DFT results

r²SCAN and r²SCAN+rVV10 predicts that β-AgI (P63mc) has a largest Pockels coefficient of 4.05 pm/V, a largest n3r of 41.5 pm/V and a largest n3r over the permittivity along the field of 6.55 pm/V.

DFT (r2SCAN) predicts that γ-MoBi2O6 has a largest Pockels coefficient of 11.1 pm/V, a largest n3r of 153 pm/V and a largest n3r over the permittivity along the field of 4.45 pm/V.

DFT (r2SCAN) gives Zn2GeSe4 (#121) a largest Pockels coefficient of 4.68 pm/V, a largest n3r of 81.3 pm/V and a largest n3r over the permittivity along the field of 8.61 pm/V.

DFT (r2SCAN) gives rubidium lithium molybdate (RbLiMoO4) (#9) a largest Pockels coefficient of 1.67 pm/V, a largest n3r of 6.74 pm/V and a largest n3r over the permittivity along the field of 1.29 pm/V.

DFT (r2SCAN) gives γ-lead tetragermanate a largest Pockels coefficient of 5.77 pm/V, a largest n3r of 42.3 pm/V and a largest n3r over the permittivity along the field of 2.81 pm/V.

DFT (r2SCAN) gives silver metaborate (AgBO2) (#122) a largest Pockels coefficient of 1.34 pm/V, a largest n3r of 12.0 pm/V and a largest n3r over the permittivity along the field of 0.95 pm/V.

DFT (r2SCAN) predicts that BPSe4 (#82) has a largest Pockels coefficient of 5.38 pm/V, a largest n3r of 100 pm/V and a largest n3r over the permittivity along the field of 11.8 pm/V.

r²SCAN and r²SCAN+rVV10 gives InSbSe (Cm) a largest Pockels coefficient of 9.60 pm/V, a largest n3r of 336 pm/V and a largest n3r over the permittivity along the field of 22.6 pm/V.